Computed values

[r²SCAN] Na₃MnH₈ (space group #121): calculated band gap = 1.82 eV
[r²SCAN] Zr₂IrAl₃ (space group #166): resistivity times mean free path along worst axis = 17.3 ×10⁻¹⁶ Ω m²
[r2SCAN+rVV10] LiTlNpSe₃ (space group #63): electron mass (along c) = 1.6 m_e, electron mass (along a) = 3.5 m_e, electron mass (along b) = 22 m_e
[r2SCAN+rVV10 with HSE06 band edges] Co(0001) on SrO-ended SrTiO3(001) (cubic perovskite structure): electron barrier = 0.66 eV
[r2SCAN+rVV10] AsN (space group #8): energy above hull = 23 meV/atom, cohesive energy = 3.93 eV/atom, density = 3.14 g/cm³
[r2SCAN+U shifted to the HSE06 gap] BaYZn₃CoO₇ (space group #36): refractive index at long wavelengths = 1.94, electronic permittivity = 3.76, refractive index at 589 nm = 2.00, birefringence at long wavelengths = 0.022, birefringence at 589 nm = 0.026, Abbe number = 19
[r²SCAN] SrNiRhSn2 (space group P4/nmm): nearest neighbours (Ni–Sn) = 2.60 Å, nearest neighbours (Rh–Sn) = 2.63 Å, nearest neighbours (Sr–Sn) = 3.40 Å
[r²SCAN] CaPd2In (space group Fm-3m): elastic constant (C11) = 113 GPa, elastic constant (C12) = 81.8 GPa, elastic constant (C44) = 33.5 GPa
[r2SCAN+rVV10] RbI4Br (space group P-1): nearest neighbours (I–I) = 2.81 Å, nearest neighbours (I–Br) = 2.88 Å, nearest neighbours (Rb–Br) = 3.40 Å
[r²SCAN] Nb2SnC (space group C2/m): mean interband ε2 from 800 to 2500 nm = 34
[r²SCAN] ZrCoNi (space group #74): states at the Fermi level per eV per atom of its element (Zr 4d) = 0.81, states at the Fermi level per eV per atom of its element (Co 3d) = 0.78, states at the Fermi level per eV per atom of its element (Ni 3d) = 0.61
[r2SCAN+U] NiMn₄O₈ (space group #12): mean on site force constant (Ni) = 184 N/m, mean on site force constant (Mn) = 400 N/m, mean on site force constant (O) = 232 N/m
[SCAN+rVV10] TaMo2Se2Te4 (space group P3m1), neutral Mo-on-Ta antisite, 36-atom cell, from the pure elements (remark: doubtful: it includes the strain energy of another functional's geometry): formation energy = 0.57 eV
[r²SCAN] Sc2Ir3Si5 (space group Ibam): field gradient Vzz (Sc) = 2.41 ×10²¹ V/m², field gradient's asymmetry (Sc) = 0.63, quadrupole coupling size (Sc) = 12.8 MHz, highest NQR line (Sc) = 2.63 MHz
[r2SCAN+rVV10 with HSE06 band edges] Ni(001)/CdF₂(111) (fluorite structure): electron barrier = 0.50 eV
[r2SCAN+rVV10] CuMgInTe₃ (space group #20), temperature: 300: lattice thermal conductivity in its best direction at 300 K by the Boltzmann equation in r2SCAN = 7.08 W/(m K), mean lattice thermal conductivity with one isotope of each element at 300 K by the Boltzmann equation in r2SCAN = 6.50 W/(m K), share of the heat-carrying phonons' scattering that is by four-phonon collisions at 300 K by the Boltzmann equation in r2SCAN = 19.2 %, free path beyond which half of the heat is carried at 300 K by the Boltzmann equation in r2SCAN = 153.1 nm, lattice thermal conductivity along a at 300 K by the Boltzmann equation in r2SCAN = 5.06 W/(m K), lattice thermal conductivity along b at 300 K by the Boltzmann equation in r2SCAN = 7.05 W/(m K)